DFT results

tetragonal RhPt₃Cu₂ in P4/mmm by DFT (r2SCAN) → Rh 4d partial density of states at the Fermi level per eV per Rh atom 1.40, Pt 5d partial density of states at the Fermi level per eV per Pt atom 0.74, Cu 3d partial density of states at the Fermi level per eV per Cu atom 0.33
La11Ni4Al9 in Cmmm by DFT (r2SCAN) → La 5d partial density of states at the Fermi level per eV per La atom 0.64, La 4f partial density of states at the Fermi level per eV per La atom 0.095, Ni 3d partial density of states at the Fermi level per eV per Ni atom 0.29, Al 3p partial density of states at the Fermi level per eV per Al atom 0.39
HfZrTiIn in P4/nmm by DFT (r2SCAN) → Hf 5d partial density of states at the Fermi level per eV per Hf atom 0.95, Zr 4d partial density of states at the Fermi level per eV per Zr atom 0.71, Ti 3d partial density of states at the Fermi level per eV per Ti atom 1.36, In 5s partial density of states at the Fermi level per eV per In atom 0.043, In 5p partial density of states at the Fermi level per eV per In atom 0.41
monoclinic CuNi₂Se₃ in P2₁/m by r2SCAN+rVV10 → Cu 3d partial density of states at the Fermi level per eV per Cu atom 0.32, Ni 3d partial density of states at the Fermi level per eV per Ni atom 0.81, Se 4p partial density of states at the Fermi level per eV per Se atom 0.61
orthorhombic La₃AuGe₃ in Imm2 by DFT (r2SCAN) → La 5d partial density of states at the Fermi level per eV per La atom 0.59, La 4f partial density of states at the Fermi level per eV per La atom 0.062, Au 5d partial density of states at the Fermi level per eV per Au atom 0.055, Ge 4s partial density of states at the Fermi level per eV per Ge atom 0.024, Ge 4p partial density of states at the Fermi level per eV per Ge atom 0.16
La2ScAg3 in P4/mmm by DFT (r2SCAN) → La 5d partial density of states at the Fermi level per eV per La atom 1.48, La 4f partial density of states at the Fermi level per eV per La atom 0.13, Sc 3d partial density of states at the Fermi level per eV per Sc atom 1.02, Ag 4d partial density of states at the Fermi level per eV per Ag atom 0.077
tetragonal TiV₂Cr in P4/mmm by DFT (r2SCAN) → Ti 3d partial density of states at the Fermi level per eV per Ti atom 1.16, V 3d partial density of states at the Fermi level per eV per V atom 1.16, Cr 3d partial density of states at the Fermi level per eV per Cr atom 0.59
Ba2AgIn3Al4 in P-4m2 by DFT (r2SCAN) → Ba 5d partial density of states at the Fermi level per eV per Ba atom 0.37, Ag 4d partial density of states at the Fermi level per eV per Ag atom 0.067, In 5s partial density of states at the Fermi level per eV per In atom 0.015, In 5p partial density of states at the Fermi level per eV per In atom 0.24, Al 3p partial density of states at the Fermi level per eV per Al atom 0.34
tetragonal La₂Zn₃InGa₄ in P4̄m2 by DFT (r2SCAN) → La 5d partial density of states at the Fermi level per eV per La atom 0.42, La 4f partial density of states at the Fermi level per eV per La atom 0.10, Zn 3d partial density of states at the Fermi level per eV per Zn atom 0.012, In 5s partial density of states at the Fermi level per eV per In atom 0.025, In 5p partial density of states at the Fermi level per eV per In atom 0.13, Ga 4s partial density of states at the Fermi level per eV per Ga atom 0.048
tetragonal TiV₂Fe₃ in P4/mmm by DFT (r2SCAN) → Ti 3d partial density of states at the Fermi level per eV per Ti atom 0.51, V 3d partial density of states at the Fermi level per eV per V atom 0.65, Fe 3d partial density of states at the Fermi level per eV per Fe atom 0.61
Hf4RhZn in P4/mmm by DFT (r2SCAN) → Hf 5d partial density of states at the Fermi level per eV per Hf atom 0.52, Rh 4d partial density of states at the Fermi level per eV per Rh atom 0.52, Zn 3d partial density of states at the Fermi level per eV per Zn atom 0.011
tetragonal NbNi₄As₂ in P4₂/mnm by DFT (r2SCAN) → Nb 4d partial density of states at the Fermi level per eV per Nb atom 1.31, Ni 3d partial density of states at the Fermi level per eV per Ni atom 0.82, As 4s partial density of states at the Fermi level per eV per As atom 0.040, As 4p partial density of states at the Fermi level per eV per As atom 0.17
orthorhombic La₃Pd₄P₄ in Immm by DFT (r2SCAN) → La 5d partial density of states at the Fermi level per eV per La atom 0.42, La 4f partial density of states at the Fermi level per eV per La atom 0.059, Pd 4d partial density of states at the Fermi level per eV per Pd atom 0.25, P 3p partial density of states at the Fermi level per eV per P atom 0.24
CuNiCrO4 in Imma by r2SCAN+U → Cu 3d partial density of states at the Fermi level per eV per Cu atom 0.16, Ni 3d partial density of states at the Fermi level per eV per Ni atom 0.20, Cr 3d partial density of states at the Fermi level per eV per Cr atom 0.65, O 2p partial density of states at the Fermi level per eV per O atom 0.24
tetragonal LaPdCuGa₂ in I4̄m2 by DFT (r2SCAN) → La 5d partial density of states at the Fermi level per eV per La atom 1.49, La 4f partial density of states at the Fermi level per eV per La atom 0.093, Pd 4d partial density of states at the Fermi level per eV per Pd atom 0.41, Cu 3d partial density of states at the Fermi level per eV per Cu atom 0.20, Ga 4s partial density of states at the Fermi level per eV per Ga atom 0.069, Ga 4p partial density of states at the Fermi level per eV per Ga atom 0.86
rhombohedral FeCo₄ in R3̄m by DFT (r2SCAN) → Fe 3d partial density of states at the Fermi level per eV per Fe atom 0.37, Co 3d partial density of states at the Fermi level per eV per Co atom 0.68
tetragonal YPt₇Sn₂P₂ in I4/mmm by DFT (r2SCAN) → Y 4d partial density of states at the Fermi level per eV per Y atom 0.12, Pt 5d partial density of states at the Fermi level per eV per Pt atom 0.18, Sn 5s partial density of states at the Fermi level per eV per Sn atom 0.082, Sn 5p partial density of states at the Fermi level per eV per Sn atom 0.41, P 3p partial density of states at the Fermi level per eV per P atom 0.29
monoclinic Hf₃Zr₄Co₂ in C2/m by DFT (r2SCAN) → Hf 5d partial density of states at the Fermi level per eV per Hf atom 0.66, Zr 4d partial density of states at the Fermi level per eV per Zr atom 1.03, Co 3d partial density of states at the Fermi level per eV per Co atom 0.51
monoclinic MgPd₈As₂ in Cm by DFT (r2SCAN) → Pd 4d partial density of states at the Fermi level per eV per Pd atom 0.28, As 4s partial density of states at the Fermi level per eV per As atom 0.095, As 4p partial density of states at the Fermi level per eV per As atom 0.38
orthorhombic Ti₃Nb₃Al₂ in Pmmm by DFT (r2SCAN) → Ti 3d partial density of states at the Fermi level per eV per Ti atom 0.90, Nb 4d partial density of states at the Fermi level per eV per Nb atom 0.78, Al 3p partial density of states at the Fermi level per eV per Al atom 0.32
Sc3MgO in Cmcm by DFT (r2SCAN) → Sc 3d partial density of states at the Fermi level per eV per Sc atom 0.92, O 2p partial density of states at the Fermi level per eV per O atom 0.021
hexagonal Ti₅P₃O in P6₃/mcm by DFT (r2SCAN) → Ti 3d partial density of states at the Fermi level per eV per Ti atom 0.63, P 3p partial density of states at the Fermi level per eV per P atom 0.067, O 2p partial density of states at the Fermi level per eV per O atom 0.050
monoclinic TaAgAl in P2₁/m by DFT (r2SCAN) → Ta 5d partial density of states at the Fermi level per eV per Ta atom 0.76, Ag 4d partial density of states at the Fermi level per eV per Ag atom 0.073, Al 3p partial density of states at the Fermi level per eV per Al atom 0.34
tetragonal NbFe₄Al₃ in P4/mmm by DFT (r2SCAN) → Nb 4d partial density of states at the Fermi level per eV per Nb atom 0.25, Fe 3d partial density of states at the Fermi level per eV per Fe atom 0.94, Al 3p partial density of states at the Fermi level per eV per Al atom 0.21